DFT results

| formula | symmetry | system | theory | remark | result |
|---|---|---|---|---|---|
| BaRuP(100) slab | P4/nmm, tetragonal | 4.0 Å slab | PBEsol | - | work function 3.54 eV |
| RbAgSe4 | P212121 | Se vacancy, site 4a at 0.13 0.68 0.62 | HSE06 | further charges may be stable | transition level above valence band (0/-2) 1.78 eV; transition level below conduction band (0/-2) 0.16 eV |
| LaPt4 | I4/mmm | - | LDA+SOC | - | formation energy -0.44 eV/atom |
| Mg2Pt9Cu | P4/mmm | - | r²SCAN | - | reflectance (450 nm) 63 %; reflectance (550 nm) 67 %; reflectance (633 nm) 71 %; reflectance (650 nm) 72 % |
| RuPN | P21/c, monoclinic | - | PBEsol | - | density of states within about 0.4 eV of the Fermi level 0.300 states/eV per atom; energy relative to the Pmn21 order 102.8 meV/atom |
| Li3PaI7 | Cm, monoclinic | - | r2SCAN+rVV10 | - | volume 40.6 Å³/atom |
| La6Ge2AsTe3 | C2/m, monoclinic | - | r2SCAN+rVV10 | - | resistivity times mean free path along worst axis 51.7 ×10⁻¹⁶ Ω m² |
| BiHAt2 | P63/mmc, hexagonal | - | r2SCAN+D3(BJ) | - | lowest optical phonon at the zone centre (negative if imaginary) -220.7 cm⁻¹ |